| crystal | symmetry | case | functional | result | experiment |
|---|---|---|---|---|---|
| cubic RbBH4 | F-43m | - | r²SCANh | enthalpy of formation -0.5 eV atom⁻¹ | RbBH4 (Fm-3m): formation enthalpy = -246 kJ/mol, or -0.425 eV/atom (298 K) |
| Hf3Fe2Ag | No. 123 | - | DFT (r2SCAN) | mean Bader atomic volume of hafnium 14.9 Å3; mean Bader atomic volume of iron 17.6 Å3; mean Bader atomic volume of silver 22.5 Å3 | - |
| Ag2CdZn3AlGaS8 | P1 | - | DFT (PBEsol) | V/N 21 Å³/atom | - |
| Tl6MoO12 | No. 148 | - | r²SCAN shifted to the HSE06 gap | calculated absorption edge offset above Eg 0.46 eV; absorption threshold for vertical transitions at α = 10 μm⁻¹ 2.95 eV; direct-transition absorption coefficient α(589 nm) 1.3 per μm; ideal solar cell efficiency for a 0.5 μm thick absorber with direct absorption only 18.7 % | - |
| YPd2Sn | - | (110) thin film, ~7 Å thick, outermost Pd replaced by Rh | DFT (LDA) | N(E) within ~0.2 eV of EF 0.768 states/eV per atom | - |
| RbGdTe4 | P4/nbm | - | r²SCAN+rVV10 | ΔE_hull 0.0 meV atom⁻¹; atomization energy per atom 3.63 eV atom⁻¹; theoretical density 5.90 g/cm^3; formation enthalpy with spin-orbit coupling -1.100 eV atom⁻¹ | - |
| SnSiSe4 | No. 112 | - | r²SCAN+rVV10 | bulk modulus 30 GPa | - |
| Co2Fe3W(PO4)6 | No. 146 | - | r²SCAN+U | local magnetic moment on W -0.44 Bohr magnetons | - |
| PtSnSb | No. 14 | - | DFT (r2SCAN) | calculated band-gap energy 0.0 eV | - |
| RbTaF6 | No. 225 | ε = +3% along [111], all other strain components zero | DFT (r2SCAN) | lowest ω_opt(Γ) (< 0 if imaginary) 28.68 cm-1; average electronic part of the relative permittivity 1.636; directionally averaged long-wavelength refractive index 1.279; ne − no 0.001 | - |
| K4Eu2UGe4O16 | No. 2 | - | r²SCAN shifted to the HSE06 gap | absorption threshold for vertical transitions at α = 1 μm⁻¹ 3.88 eV; calculated absorption edge offset above Eg 0.29 eV; absorption threshold for vertical transitions at α = 10 μm⁻¹ 6.55 eV; direct-transition absorption coefficient α(589 nm) 0.00 per μm; ideal solar cell efficiency for a 0.5 μm thick absorber with direct absorption only 0.4 % | - |
| MgRh2IrO6 | R3 | - | DFT (r2SCAN) | F_vib including zero-point energy at 50 K 74 meV atom⁻¹; F_vib including zero-point energy at 100 K 73 meV atom⁻¹; F_vib including zero-point energy at 200 K 67 meV atom⁻¹; F_vib including zero-point energy at 298 K 54 meV atom⁻¹; F_vib including zero-point energy at 600 K -20 meV atom⁻¹; F_vib including zero-point energy at 1000 K -172 meV atom⁻¹ | - |
| LaCoAl4 | No. 51 | electron transport | HSE06 + spin-orbit coupling | S (900 K, doping 1e+18 cm⁻³) -12 μV K⁻¹; S (900 K, doping 1e+19 cm⁻³) -12 μV K⁻¹; S (900 K, doping 1e+20 cm⁻³) -16 μV K⁻¹; S (900 K, doping 1e+21 cm⁻³) -46 μV K⁻¹ | - |
| LaSbSe | No. 129 | - | r²SCAN+rVV10 | ε2 at 633 nm 3.9 | - |
| Ti4PN3 | No. 194 | - | DFT (r2SCAN) | V/N 11 Å³/atom | - |
| HfTiTe4(110) slab | No. 74 | film thickness 11.0 Å | hybrid DFT (HSE06) | calculated minimum vertical band gap 0.349 eV | - |